DFT results

Within r²SCAN+rVV10, the potassium indium plutonium iodide KIn2PuI6 [R3] is found to have a magnetisation μ0M of 0.13 T.

the silver cesium gallium fluoride AgCs2GaF6 [P-3m1] was studied in PET-MAD-S 1.6 (machine-learned potential), where its atomic volume equals 20.1 Å³/atom.

Zn4O(AsO4)2 [P21/c] was studied in HSE06, where its calculated electronic band gap equals 3.80 eV.

Within r²SCAN+rVV10, the cesium bismuth telluride Cs5Bi2Te5 [C2/m] is found to have a Fermi-level density of states g(EF) in the presence of SOC of 0.10 per eV per atom.

Within r²SCAN, amorphous Ti50Cu50 (remark: a learned potential made the glass) is found to have a Kubo-Greenwood resistivity at 300 K of 188 uOhm cm.

Within r²SCAN+U+rVV10, NiFeCl6 [C2/m] is found to have an intralayer electron effective mass of 3.7 mₑ, a DOS effective mass md* of the conduction band of 5.7 mₑ, an effective DOS Nc (T = 300 K) of 3.4e+20 cm^-3, an energy separation to the next conduction band of the same spin of 2.29 eV, a spin splitting between the conduction band edges of 1.24 eV and a mh* of 1.3 mₑ.

wurtz-stannite AgCd2GaS4 was studied in r²SCAN, where its slope of the CB edge energy vs. temperature at T = 300 K in a fixed cell equals -0.17 meV/K, its zero-point shift ΔE_CBM excluding lattice expansion equals -38 meV and its conduction band edge shift at 300 K (fixed lattice) equals -73 meV.

intermetallic V3WMo3 [P2_1/m] was studied in r²SCAN, where its Re εr at 633 nm wavelength equals -2.8 and its ε2 at 633 nm equals 28.

Within r²SCAN, wurtsalt ZnZrN2 (temperature: 300, grain: 20) is found to have a largest eigenvalue of κ_lat (r2SCAN, phonon BTE, T = 300 K) of 8.23 W m⁻¹ K⁻¹, a Tr(κL)/3 of the isotopically pure material at 300 K (BTE, r2SCAN functional) of 8.00 W m⁻¹ K⁻¹, a four-phonon (4ph) share of scattering among the phonons responsible for heat transport at 300 K from the Peierls–Boltzmann equation in r2SCAN of 10.3 %, a phonon mean free path at 50% cumulative lattice thermal conductivity at 300 K (BTE, r2SCAN) of 20.7 nm, an a-axis lattice thermal conductivity at 300 K (r2SCAN, phonon BTE) of 8.23 W m⁻¹ K⁻¹ and a κph(300 K) parallel to b from the Peierls–Boltzmann equation at the r²SCAN level of 8.23 W m⁻¹ K⁻¹.

the nickel silicide Ni3Si [Fm-3m] was studied in LDA (remark: doubtful: it includes the strain energy of another functional's geometry), where its ΔHf equals -0.43 eV per atom. As measured, Ni3Si (Pm-3m) has a formation enthalpy of -149 kJ/mol (298 K).

Within r²SCAN, the strontium tin nitride Sr2SnN2 [Cmce] (T = 300 K) is found to have a frequency at 50% cumulative lattice thermal conductivity of 50 cm⁻¹ and a frequency at 90% cumulative lattice thermal conductivity of 130 cm⁻¹.

Mg3TaRh4 [Pmmm] was studied in r²SCAN, where its ε2^inter(0.5 eV) equals 44, its ε2^inter(0.75 eV) equals 48, its ε2^inter(1 eV) equals 29, its ε2^inter(1.25 eV) equals 27, its ε2^inter(1.5 eV) equals 27 and its ε2^inter(2 eV) equals 21.